First-principles data

Formula	Symmetry	Functional	Result
CuLi3O2	P42/mcm, tetragonal	DFT-r2SCAN	cell volume V (12 atoms) 110.4 Å³
Sn2Ag4Ba2SeS5Te2	P1, triclinic	PET-OMat-S+D3(BJ) (machine-learned potential)	unit cell volume 431.1 Å³; number of formula units Z 1
MgHf11Si8	P4/m	PET-OMat-S (machine-learned potential)	unit cell volume (Z = 1) 360.8 Å³
Al3Ru	P42/mnm, tetragonal	PET-OMat-S (machine-learned potential)	cell volume V (Z = 4) 281.3 Å³